First-principles data

Within r²SCAN, HfZrTiNi4As4 (space group Pm) is found to have a convex hull distance ΔE_hull of 14 meV atom⁻¹, a cohesive energy of 5.06 eV per atom, a N(EF) of 0.17 per eV per atom, a bare Sommerfeld coefficient of 4.3 mJ/(mol K²), a crystallographic density Dx of 8.35 g/cm^3 and a SOC-corrected formation energy of -0.805 eV per atom.
Within r²SCAN, MoMgB4 (space group #191) is found to have a convex hull distance ΔE_hull of 33 meV atom⁻¹, a cohesive energy of 5.67 eV per atom, a N(EF) of 0.16 per eV per atom, a bare Sommerfeld coefficient of 2.28 mJ/(mol K²) and a crystallographic density Dx of 5.00 g/cm^3.
Ta2NbCN2 (space group Pm) was studied in PBEsol+DMFT, where its Sommerfeld coefficient γ equals 3.168 mJ/(mol K²).
Within r²SCAN, FeNb4Ge (space group #124) is found to have a convex hull distance ΔE_hull of 91 meV atom⁻¹, a cohesive energy of 5.89 eV per atom, a N(EF) of 0.80 per eV per atom, a bare Sommerfeld coefficient of 11.34 mJ/(mol K²) and a crystallographic density Dx of 8.37 g/cm^3.
Within r²SCAN, La3Rh2Zn (space group P4/mmm) is found to have a convex hull distance ΔE_hull of 102 meV atom⁻¹, a cohesive energy of 4.59 eV per atom, a N(EF) of 0.59 per eV per atom, a bare Sommerfeld coefficient of 8.40 mJ/(mol K²) and a crystallographic density Dx of 7.90 g/cm^3.
Within r2SCAN+rVV10, wurtzite HgS is found to have a convex hull distance ΔE_hull of 44 meV atom⁻¹, a cohesive energy of 2.11 eV per atom, a N(EF) of 0.003 per eV per atom, a bare Sommerfeld coefficient of 0.014 mJ/(mol K²), a crystallographic density Dx of 7.54 g/cm^3 and a SOC-corrected formation energy of -0.210 eV per atom. Experiment gives HgS (P3121) a formation enthalpy of -58.2 kJ/mol (298 K, red form). Experiment gives HgS (phase not stated) a cohesive energy of 2.04 eV per atom (298 K) and a density of 7.73 g/cm³.
CuNiRhZr (space group #47) (uniaxial [001] strain of +4.5%) was studied in PBEsol+DMFT, where its Sommerfeld coefficient γ equals 1.672 mJ/(mol K²).
Within r²SCAN, AlMo2Ti (space group #216) is found to have a convex hull distance ΔE_hull of 92 meV atom⁻¹, a cohesive energy of 5.10 eV per atom, a N(EF) of 0.96 per eV per atom, a bare Sommerfeld coefficient of 9.08 mJ/(mol K²) and a crystallographic density Dx of 7.14 g/cm^3.